Within LDA (VWN), L10 FePd [P4/mmm] is found to have a magnetic moment per formula unit of 3.19 μB. rhombohedral La2ZnRuO6 [R-3] was studied in r²SCAN, where its magnetic moment per formula unit equals 2.0 μB. Within GGA-PBE, monoclinic CsGaSe2 [C2/c] is found to have a magnetic moment per formula unit of 0.00 μB. cubic ScTiFe4 [F-43m] was studied in optB88-vdW (remark: doubtful), where its magnetic moment per formula unit equals 5.35 μB. In4SiS4 [Cc] was studied in r2SCAN+rVV10, where its magnetic moment per formula unit equals 0.00 μB. Within r²SCAN, tetragonal CdPa2O6 [I41/amd] is found to have a magnetic moment per formula unit of 0.00 μB. Within r²SCAN, tetragonal Sr5Co2N4 [P4/ncc] is found to have a magnetic moment per formula unit of 0.00 μB. tetragonal Rb2VF4 [I4/mmm] was studied in LC-ωPBE, where its magnetic moment per formula unit equals 0.00 μB. Within PBEsol+SOC, tetragonal NpGa3 [P4/mmm] (remark: not the ground state) is found to have a magnetic moment per formula unit of 0.00 μB. Within r2SCAN+rVV10, TaOBr3 [C2/m] is found to have a magnetic moment per formula unit of 0.00 μB. Within GGA-PBEsol, Ti2SnC MAX phase [P63/mmc] is found to have a magnetic moment per formula unit of 0.00 μB. cubic CeSn3 [Pm-3m] was studied in vdW-DF2 (remark: in its own antiferromagnetic order), where its magnetic moment per formula unit equals 0.00 μB.